Calculated properties

## copper niobium oxide (CuNbO3) in R-3c
GGA-PBE results
conventional cell volume (hexagonal axes, 30 atoms): 337.7 Å³
volume per atom: 11.26 Å³

## intermetallic BaSn5 in P6/mmm
optB86b-vdW results
conventional cell volume: 179.0 Å³
number of atoms in the cell: 6

## antifluorite magnesium germanide in Fm-3m
GGA-PBE results
unit-cell volume (Z = 4): 276.3 Å³

## intermetallic Cu8Al in I4/mmm
r²SCAN results
conventional cell volume (Z = 2): 211.0 Å³

## Bi8ZrAs7S24 in P1
r2SCAN+rVV10 results
volume of the conventional unit cell: 964.8 Å³
number of atoms in the cell: 40
volume per atom: 24.12 Å³

## rock-salt MgSe in Fm-3m
GGA-PBEsol results
volume of the unit cell: 161.8 Å³
number of atoms in the cell: 8
volume per atom: 20.23 Å³

## potassium barium titanium oxide (KBaTi2O6) in Pmm2
GGA-PBEsol results
volume of the conventional unit cell: 123.5 Å³
number of atoms in the cell: 10

## zinc gallate in Imma
HISS results
unit cell volume: 282.4 Å³
number of formula units Z: 4

## In3AlGa2P3As3 in Cm
PET-OMAD-S (machine-learned potential) results
unit cell volume: 577.8 Å³
number of formula units Z: 2
volume per atom: 24.07 Å³

## potassium niobium nitride (KNbN2) in Pbca
HSE results
cell volume V (Z = 16): 1167 Å³
volume per atom: 18.23 Å³

## fcc palladium
GFN1-xTB (tight binding) results
unit-cell volume (4 atoms): 63.32 Å³

## CdCu5O6 in P3m1
MACE-MPA-0 (machine-learned potential) results
cell volume (12 atoms): 148.3 Å³

## Na3Bi in Fm-3m
r²SCAN results
volume of the unit cell (16 atoms): 439.5 Å³

## hafnium titanate in P4/nbm
GGA-PBEsol results
volume of the unit cell (12 atoms): 123.9 Å³

## HfRhCuAl in F-43m
GGA-PBEsol results
unit cell volume: 241.0 Å³
number of formula units Z: 4
volume per atom: 15.06 Å³

## zirconium monoarsenide in Cmcm
r²SCAN results
unit cell volume (8 atoms): 157.4 Å³
volume per atom: 19.68 Å³